Calculations on RbMnF4 [R-3, rhombohedral] with r²SCAN+U yield a volume of the conventional unit cell (hexagonal axes, 54 atoms) of 876.4 Å³.
Calculations on BSiPN4 [R3, rhombohedral] with PET-OMat-S (machine-learned potential) yield a unit cell volume (hexagonal axes, Z = 3) of 250.8 Å³.
Calculations on Y4BiTe3 [Fmmm, orthorhombic] with DFT-PBEsol yield a unit-cell volume of 917.6 Å³ and a number of formula units Z of 4.
With HSE06+D3, we obtain for ZrCl2 [P6_3/mmc, hexagonal] a unit cell volume of 122.2 Å³ and a number of formula units Z of 2.